Calculated properties

Within Eliashberg theory (on r2SCAN's linear response, with PBEsol's spin-orbit correction), Hf4Zn2O (space group C2/m) is found to have a coherence length without defects in r2SCAN, with any correction for spin-orbit coupling of 81 nm, a product of λ and the phonons' mean square energy in r2SCAN, with any correction for spin-orbit coupling of 224 meV² and a logarithmic mean energy of the phonons that couple in r2SCAN, with any correction for spin-orbit coupling of 12.7 meV.